DFT results

tetragonal Ag₂HgSiTe₄ [I4̄] by r2SCAN => conventional cell volume 506.6 Å³, number of formula units Z 2
rhombohedral Sc₂S₃ [R3̄m] by r²SCAN+D3(BJ) => conventional cell volume (hexagonal axes, Z = 3) 335.0 Å³, volume per atom 22.34 Å³
monoclinic CoAg [P2₁/m] by HISS (remark: doubtful: it relaxed to a cell whose proportions differ from the given one's by over 8%) => conventional cell volume 62.55 Å³, number of formula units Z 2
rhombohedral Li₂TaVO₆ [R3] by PBE => conventional cell volume (hexagonal axes, 30 atoms) 308.2 Å³
tetragonal Sc₂RuNi [P4/mmm] by LDA => conventional cell volume 60.36 Å³, number of atoms in the cell 4
triclinic Al₂SeSI₂ [P1̄] by LDA (remark: doubtful: it relaxed to a cell whose proportions differ from the given one's by over 8%) => conventional cell volume (Z = 2) 350.2 Å³, volume per atom 29.18 Å³
wurtzite AlAs by GFN1-xTB (tight binding) => conventional cell volume 86.75 Å³, number of formula units Z 2, volume per atom 21.69 Å³
Sr2CuSn3 [Fmmm] by r2SCAN => conventional cell volume (48 atoms) 1425 Å³, volume per atom 29.68 Å³
orthorhombic La₂Fe₂Al [Cmmm] by r2SCAN => conventional cell volume (Z = 2) 230.9 Å³, volume per atom 23.09 Å³
Ge2ZrSnO6 [Pm] by MS1 => conventional cell volume (10 atoms) 142.1 Å³
tetragonal MnNi₄Pt₄ [I4/mmm] by r2SCAN => conventional cell volume 236.7 Å³, number of atoms in the cell 18
τ-MnAl [P4/mmm] by r2SCAN => conventional cell volume (Z = 1) 27.78 Å³